DFT results

| Formula | Space group | System | Method | Mean distance to the closest neighbouring atom [Å] | Extent of the slab's atomic coordinates along the surface normal [Å] | Shortest interatomic contact [Å] |
|---|---|---|---|---|---|---|
| La2ScGe2 | P4/mbm, tetragonal | (100) facet, film thickness 11.2 Å | r2SCAN | 2.861 | 10.20 | 2.581 |